DFT results

At the DFT (r2SCAN) level, intermetallic YNiZn (space group #194) shows a conventional cell volume (6 atoms) of 110.0 Å³ and a volume per atom of 18.33 Å³.
At the DFT (r2SCAN) level, indium beryllium nitride (InBeN) (space group #64) shows a conventional cell volume of 321.2 Å³ and a number of atoms in the cell of 24.
According to r2SCANh, Y3Bi8ScTa4O28 (space group #10) has a conventional cell volume of 627.4 Å³ and a number of atoms in the cell of 44.
According to r2SCAN+rVV10, Ge2OsI6 (space group #12) has a conventional cell volume of 609.8 Å³ and a number of formula units Z of 2.
According to PET-OMAD-S (machine-learned potential), Rh3In4 (space group R-3m) has a conventional cell volume (hexagonal axes, Z = 3) of 379.5 Å³ and a volume per atom of 18.07 Å³.
According to r2SCAN+rVV10, barium indium gallium phosphide (Ba2In3GaP4) (space group #156) has a conventional cell volume (10 atoms) of 267.0 Å³.
At the r2SCAN+rVV10 level, CsRb4Br5 (space group C2/m) shows a conventional cell volume of 1834 Å³, a number of formula units Z of 4 and a volume per atom of 45.86 Å³.
According to DFT (r2SCAN), potassium thallium indium iodide (K3TlIn2I6) (space group #8) has a conventional cell volume of 1065 Å³, a number of atoms in the cell of 24 and a volume per atom of 44.36 Å³.
According to DFT (r2SCAN), La2Cd4Zn2GaSn (space group #21) has a conventional cell volume (Z = 2) of 474.4 Å³.
According to hybrid DFT (HSE06), Ti6AlSiC4 (space group #187) has a conventional cell volume (12 atoms) of 145.8 Å³.
According to r2SCAN+U, GaVO4 (gallium vanadate) (space group #12) has a conventional cell volume of 271.4 Å³, a number of atoms in the cell of 24 and a volume per atom of 11.31 Å³.
At the DFT (r2SCAN) level, intermetallic ErNiGa4 (space group #63) shows a conventional cell volume of 396.2 Å³ and a number of atoms in the cell of 24.
At the DFT (r2SCAN) level, intermetallic HfMnPt6 (space group #123) shows a conventional cell volume (8 atoms) of 124.3 Å³.
According to r2SCANh, CuMg12BS14 (space group #1) has a conventional cell volume (Z = 1) of 595.8 Å³ and a volume per atom of 21.28 Å³.
According to DFT (r2SCAN), Sr2CaZn3 (space group P4/mmm) has a conventional cell volume of 165.9 Å³ and a number of atoms in the cell of 6.
According to PET-OMAD-S (machine-learned potential), InGaS3 (space group R32) has a conventional cell volume (hexagonal axes) of 598.7 Å³ and a number of atoms in the cell of 30.
According to BLYP, lutetium iron oxide (LuFe2O4) (space group #166) has a conventional cell volume (hexagonal axes) of 266.3 Å³ and a number of atoms in the cell of 21.
According to SCAN, GaAlAs2 (space group P3m1) has a conventional cell volume of 91.13 Å³, a number of atoms in the cell of 4 and a volume per atom of 22.78 Å³.
At the SevenNet-l3i5 (machine-learned potential) level, lutetium platinum oxide (Lu2PtO2) (space group #139) shows a conventional cell volume (10 atoms) of 162.5 Å³ and a volume per atom of 16.25 Å³.
At the HSE06+D3 level, CuInP2Se6 (CIPSe) (space group #163) shows a conventional cell volume (Z = 2) of 442.4 Å³.
At the DFT (r2SCAN) level, C2Ge3Si7 (space group #8) shows a conventional cell volume of 424.5 Å³ and a number of formula units Z of 2.
According to DFT-PBE, alpha-titanium (space group #194) has a conventional cell volume of 34.78 Å³, a number of atoms in the cell of 2 and a volume per atom of 17.39 Å³.
According to DFT (r2SCAN), nickel germanide (Ni3Ge4) (space group #12) has a conventional cell volume of 196.6 Å³ and a number of atoms in the cell of 14.
According to DFT-PBEsol, intermetallic MnFe5Pd2 (space group #139) has a conventional cell volume (Z = 2) of 201.0 Å³.